First-principles data

Formula & Symmetry & Method & Result \\
\hline
Ti3Mo2Pt & Cmmm & DFT-PBEsol & unit cell volume (Z = 4) 363.6 Å³; volume per atom 15.15 Å³ \\
GaMgNiRu & #47 & DFT-r2SCAN & unit cell volume (Z = 1) 53.32 Å³ \\
Li$_{2}$PtO$_{3}$ (lithium platinate) & #12 & DFT-r2SCAN & unit cell volume 222.4 Å³; number of formula units Z 4 \\
Mg2Cd2ZnS3Se2 & Cm & DFT-PBEsol & unit cell volume (20 atoms) 478.6 Å³; volume per atom 23.93 Å³ \\
AgGa$_{2}$Zr & #123 & TM & unit cell volume 68.73 Å³; number of atoms in the cell 4; volume per atom 17.18 Å³ \\
UV$_{2}$ & #191 & DFT-r2SCAN & unit cell volume (3 atoms) 49.24 Å³; volume per atom 16.41 Å³ \\
O$_{6}$Si$_{2}$Sn & #5 & DFT-r2SCAN & unit cell volume 252.1 Å³; number of formula units Z 2 \\
InSn & #123 & PET-OMat-S (machine-learned potential) & unit cell volume 56.02 Å³; number of formula units Z 1 \\
SnGe3RuP4 & P1 & DFT-r2SCAN & unit cell volume (9 atoms) 171.8 Å³; volume per atom 19.09 Å³ \\
BaCl$_{6}$Zr & #148 & r2SCAN+rVV10 & unit cell volume (hexagonal axes, 24 atoms) 711.8 Å³ \\
delta-titanium(III) nitride & - & MEAM (force field) & unit cell volume 76.17 Å³; number of formula units Z 4 \\
MgCdZn2S4 & I-42m & DFT-r2SCAN & unit cell volume (16 atoms) 346.9 Å³; volume per atom 21.68 Å³ \\